DFT results

CuAu-ordered InGaP2 [P-4m2] by DFT-r2SCAN => combined compliance S11 + S12 (0 K) 8.64 1/TPa, 0 K compliance matrix element S13 -4.10 1/TPa, 0 K compliance matrix element S33 12.4 1/TPa
tetragonal Rb2YbNb2O7 [I4/mmm, no. 139] by DFT-r2SCAN => absolute local spin moment on Yb including SOC 0.18 Bohr magnetons, total spin magnetic moment with spin-orbit coupling 0.15 μB per formula unit
CaMgIr [Pnma] by DFT-r2SCAN => Mg quadrupolar coupling constant CQ (absolute value) 2.88 MHz, Mg NQR frequency ν_NQR (highest line) 0.858 MHz
InZnOx glass (In:Zn = 86:14) by r2SCAN+rVV10 (remark: a learned potential made the glass; this method failed its lab check; its conductivities tend to be low) => κAF at 100 K 0.461 W/mK, κAF at 150 K 0.600 W/mK, κAF at 200 K 0.696 W/mK, κAF at 250 K 0.759 W/mK, κAF at 400 K 0.854 W/mK, κAF at 500 K 0.881 W/mK
monoclinic Rh2Al9 [P2_1/c, no. 14] by DFT-r2SCAN => EFG Vzz (Rh) 1.94 ×10²¹ V/m², η of the EFG at Rh 0.72
orthorhombic Co2C (dicobalt carbide) [Pnnm, no. 58], under uniaxial strain of -1.2% in the [100] direction by DFT-r2SCAN => longest C–X distance (X = first-shell neighbor) 1.885 Å, average transverse strain 0.428 %
trigonal CsAu3Se2 [P-3m1, no. 164] by r2SCAN + spin-orbit coupling => Seebeck tensor component Saa at 900 K without doping -180 μV K⁻¹, Seebeck tensor component Scc at 900 K without doping -581 μV K⁻¹
orthorhombic Y5RuRh2 [Pbam, no. 55] by DFT-r2SCAN => Y 4d PDOS per atom integrated over occupied states 1.9, occupied Y 4d band center relative to the Fermi level -2.04 eV, Ru 4d PDOS per atom integrated over occupied states 7.6, occupied Ru 4d band center relative to the Fermi level -2.02 eV, Rh 4d PDOS per atom integrated over occupied states 8.5, occupied Rh 4d band center relative to the Fermi level -2.26 eV
HfSnS3 [Pnma], Ho on Sn's site by DFT-HSE06 (remark: 4f levels left out) => E(+/0) - E_VBM 1.65 eV, E_CBM - E(+/0) 0.02 eV
tetragonal Ru4CoAu4 [I4/mmm, no. 139] by MACE-MPA-0 (machine-learned potential) => elastic stiffness c44 100.6 GPa, Γ-point frequency of the computational cell's topmost phonon branch 210.3 cm-1, ΔE_mix vs. I4/mmm Ru4Au5 and I4/mmm Ru4Co5 75.21 meV per atom, VRH Poisson's ratio 0.336, speed of sound (longitudinal, polycrystalline) 4.205 km/s, isotropic aggregate VS 2.091 km/s
tetragonal ordered BeGe0.5Si0.5N2 [I-4, no. 82] by DFT-HSE06 => bulk modulus calculated with the HSE06 hybrid functional 228 GPa, HSE06 shear modulus G 171 GPa, elastic modulus E at the HSE06 level 410 GPa
hexagonal YZrIr [P-62m, no. 189] by DFT-r2SCAN => density of states at the Fermi energy including spin-orbit interaction 0.84 per eV per atom, binding energy per atom relative to free atoms (SOC included) 6.11 eV per atom
SrCuMn2Se4 [Cmcm] by DFT-r2SCAN => resistivity–mean free path product along the worst axis 69.6 ×10⁻¹⁶ Ω m², transport spin polarization 100 %
orthorhombic Ba3AlP3 [Cmce, no. 64] by r2SCAN + spin-orbit coupling (remark: The undoped crystal's own electrons and holes change the coefficient by 10 μV/K or more up to 10¹⁸ per cm³ at 900 K, and the second set's often at heavier doping and lower temperature too. Those values hang on the gap, and on giving electrons and holes the same relaxation time. r2SCAN usually makes a gap too narrow. HSE06 gives these bands a gap of 1.31 eV) => Seebeck tensor component Saa at 600 K without doping -636 μV K⁻¹, Seebeck tensor component Saa at 900 K without doping -439 μV K⁻¹, intrinsic b-axis thermopower at 600 K 152 μV K⁻¹, intrinsic b-axis thermopower at 900 K -15 μV K⁻¹, Seebeck tensor component Scc at 600 K without doping -348 μV K⁻¹, Seebeck tensor component Scc at 900 K without doping -265 μV K⁻¹
orthorhombic PuOsB4(010) surface [Cmmm, no. 65], 9.4-Å-thick slab by DFT (LDA) (remark: not the ground state) => specific surface energy 3.1 J/m2
triclinic Y2CP [P1, no. 1] by DFT-r2SCAN => N(EF) 0.19 per eV per atom